r2SCAN predicts that the (001) surface plane of tetragonal Ba1 Co1 La2 S5 (I4/mcm) (top layer half a plane of S, then BaCo, from the bulk band edges) has a surface IP of 6.03 eV.
r2SCAN+rVV10 gives a freestanding sheet of trigonal Mg1 Mn2 O8 (P-3m1) (1 layer) a surface IP of 8.72 eV.
HSE06 predicts that the (101) surface plane of triclinic C28H28Br2Cd2N4O10 (P-1) (top layer O, then H, from the bulk band edges) has a surface IP of 6.70 eV.
r2SCAN predicts that the (11-20) surface plane of hexagonal Au1 Ca1 P1 (P6_3/mmc) (8.5 Å film) has a surface IP of 4.27 eV.
HSE06 predicts that the (-131) surface plane of triclinic As1 F7 Pb1 (P-1) (top layer half a plane of F, then half a plane of As2F10, 2 F, Pb, Pb, half a plane of F and As2F10, from the bulk band edges) has a surface IP of 10.04 eV.
r2SCAN gives the (010) surface plane of monoclinic K1 O2 Sb1 (C2/c) a surface IP of 4.02 eV.
PBEsol predicts that the (100) surface plane of tetragonal Mg3 Mn1 O4 (I4/mmm) (6.4 Å film) (remark: not the ground state) has a surface IP of 2.11 eV.
r2SCAN predicts that the (100) surface plane of cubic F6 Hf1 Mn1 (Fm-3m) has a surface IP of 6.97 eV.
HSE06 gives the (010) surface plane of triclinic Ba2 O7 V2 (P-1) (top layer O, then O, O, O and BaO, from the bulk band edges) a surface IP of 8.11 eV.
HISS predicts that the (001) surface of Ra2GeO4 (I4/mmm) (13.3 Å film) has a surface IP of 4.10 eV.
r2SCAN predicts that the (11-20) surface plane of rhombohedral Ga4 Hg1 Sb4 Te1 (R3m) has a surface IP of 4.84 eV.
r2SCAN+rVV10 gives the (001) surface plane of chalcopyrite ZnSnAs2 (top layer half a plane of As, then ZnSn, from the bulk band edges) a surface IP of 5.07 eV.
HSE06 gives the (111) surface plane of monoclinic Ge1 Ni3 S4 (C2) (top layer S, then 3 S, from the bulk band edges) a surface IP of 6.08 eV.
HSE06 predicts that the (110) surface plane of orthorhombic Cu1 F4 K2 (Cmce) (top layer F, then KF, from the bulk band edges) has a surface IP of 7.19 eV.
r2SCAN predicts that the (102) surface of GdB2O4F (P21/c) has a surface IP of 6.50 eV.
HSE06 predicts that the (101) surface plane of orthorhombic As4 Ge1 Zn2 (Pnma) (top layer Zn2As, then As, from the bulk band edges) has a surface IP of 4.75 eV.